compound & method & remark & result \\
\hline
Sr$_{2}$PdO$_{3}$(001) on a SnS$_{2}$(0001) substrate & r2SCAN+rVV10 & - & work of separation 0.578 J/m²; shortest distance across 3.16 Å \\
amorphous Si16Se84 & r2SCAN with HSE06's shift & a learned potential made the glass; this method failed a lab check: Tauc gap, between like materials & theoretical Tauc gap 1.651 eV \\